PBEsol predicts that TaPt6Ga (space group P4/mmm) has a near-Fermi-level density of states (DOS, window half-width ≈ 0.2 eV) of 0.215 states/eV per atom, a VRH shear modulus G of 99.32 GPa, a modulus of elasticity (Hill average) of 264.6 GPa, an elastic stiffness c11 of 371.0 GPa, an elastic stiffness c12 of 215.1 GPa and an elastic stiffness c13 of 209.2 GPa.

HSE06 gives orthorhombic LaZnGa (space group Ima2, #46) a near-Fermi-level density of states (DOS, window half-width ≈ 0.2 eV) of 0.307 states/eV per atom.

HSE06 gives tetragonal V2Sn (space group I4/mmm, #139) a near-Fermi-level density of states (DOS, window half-width ≈ 0.2 eV) of 0.452 states/eV per atom and a ⟨v_F⟩ of 4.490 10⁵ m/s.

PBEsol+SOC predicts that hexagonal Pt2In (space group P6_3/mmc, #194) (lattice fixed to that of Ni2In) has a near-Fermi-level density of states (DOS, window half-width ≈ 0.2 eV) of 0.278 states/eV per atom.

vdW-DF3-opt1 gives orthorhombic CaPdAu (space group Imma, #74) a near-Fermi-level density of states (DOS, window half-width ≈ 0.2 eV) of 0.306 states/eV per atom.

r2SCAN gives Co7Au2 (space group P-31m) a near-Fermi-level density of states (DOS, window half-width ≈ 0.2 eV) of 0.765 states/eV per atom, a spin polarization near the Fermi level of -65.95 % and a highest spin magnetic moment among all atomic sites of 2.103 μB.

HSE06+D3(BJ) predicts that monoclinic ZrNbSnS6 (space group Cm, #8) has a near-Fermi-level density of states (DOS, window half-width ≈ 0.2 eV) of 0.193 states/eV per atom.

TM predicts that rhombohedral Y2RuNi3 (space group R-3m, #166) has a near-Fermi-level density of states (DOS, window half-width ≈ 0.2 eV) of 0.880 states/eV per atom.

PBEsol predicts that monoclinic Zr2CrWN4 (space group C2/m, #12) has a near-Fermi-level density of states (DOS, window half-width ≈ 0.2 eV) of 0.338 states/eV per atom, a spin polarization near the Fermi level of 13.84 % and a highest spin magnetic moment among all atomic sites of 2.291 μB.

LDA gives L21 CrCo2Al a near-Fermi-level density of states (DOS, window half-width ≈ 0.2 eV) of 1.071 states/eV per atom, a ⟨v_F⟩ of 1.201 10⁵ m/s, a spin polarization near the Fermi level of 97.14 % and a highest spin magnetic moment among all atomic sites of 1.391 μB.

r2SCAN gives rhombohedral BaCu4As2 (space group R-3m, #166) a near-Fermi-level density of states (DOS, window half-width ≈ 0.2 eV) of 0.233 states/eV per atom.

HSE06+D3(BJ) predicts that 2H-NbSe2 ([1-100], [0001] shear strain component = +1.5%) has a near-Fermi-level density of states (DOS, window half-width ≈ 0.2 eV) of 0.732 states/eV per atom, a strain energy per atom of 0.178 meV per atom and a σ_shear of 0.177 GPa.

BLYP predicts that TiCrAs2 (space group Pmc21) (on the lattice of TiMoAs2) has a near-Fermi-level density of states (DOS, window half-width ≈ 0.2 eV) of 0.663 states/eV per atom.

r2SCAN gives the monoclinic Pd5Te(010) surface (space group C2/m, #12) (t_film = 4.0 Å) (remark: doubtful) a near-Fermi-level density of states (DOS, window half-width ≈ 0.2 eV) of 0.855 states/eV per atom.

PBEsol gives orthorhombic MoNi5 (space group Cmmm, #65) a near-Fermi-level density of states (DOS, window half-width ≈ 0.2 eV) of 0.909 states/eV per atom, a VRH shear modulus G of 106.9 GPa, a modulus of elasticity (Hill average) of 279.8 GPa, a VRH Poisson's ratio of 0.309, a longitudinal sound speed in the polycrystalline material of 6.312 km/s and an aggregate shear-wave velocity V_S of 3.318 km/s.

r2SCAN predicts that orthorhombic ordered ScP0.2As0.8 (space group Immm, #71) has a near-Fermi-level density of states (DOS, window half-width ≈ 0.2 eV) of 0.105 states/eV per atom.

revTPSS gives InAlPBi (space group P3m1) a near-Fermi-level density of states (DOS, window half-width ≈ 0.2 eV) of 0.284 states/eV per atom and a ⟨v_F⟩ of 3.931 10⁵ m/s.

vdW-DF3-opt1 predicts that SrPb2Bi (space group P4/mmm) has a near-Fermi-level density of states (DOS, window half-width ≈ 0.2 eV) of 0.570 states/eV per atom.

WC gives cubic Re3Si (space group Pm-3n, #223) a near-Fermi-level density of states (DOS, window half-width ≈ 0.2 eV) of 0.932 states/eV per atom.

r2SCAN gives hexagonal Sc6RuTe2 (space group P-62m, #189) (-1.5% [1-100] uniaxial strain) (remark: doubtful: the cells may differ in a second way, such as a distortion that only some of them made, so their differences needn't come from the stated change) a near-Fermi-level density of states (DOS, window half-width ≈ 0.2 eV) of 0.888 states/eV per atom.

PBEsol gives rhombohedral Mo2Ru4AgAl (space group R-3m, #166) (lattice fixed to that of Mo2Ru4CuAl) a near-Fermi-level density of states (DOS, window half-width ≈ 0.2 eV) of 0.331 states/eV per atom.

optB88-vdW gives tetragonal Au2InSb (space group P4/mmm, #123) a near-Fermi-level density of states (DOS, window half-width ≈ 0.2 eV) of 0.423 states/eV per atom and a ⟨v_F⟩ of 9.926 10⁵ m/s.

HSE06 gives tetragonal HfNb2N (space group P4/nmm, #129) a near-Fermi-level density of states (DOS, window half-width ≈ 0.2 eV) of 0.618 states/eV per atom.

PBEsol gives cubic MgHfPd2 (space group Fm-3m, #225) a near-Fermi-level density of states (DOS, window half-width ≈ 0.2 eV) of 0.579 states/eV per atom, a ⟨v_F⟩ of 5.966 10⁵ m/s, a VRH shear modulus G of 44.33 GPa, a modulus of elasticity (Hill average) of 120.6 GPa, an elastic stiffness c11 of 180.6 GPa and an elastic stiffness c12 of 125.0 GPa.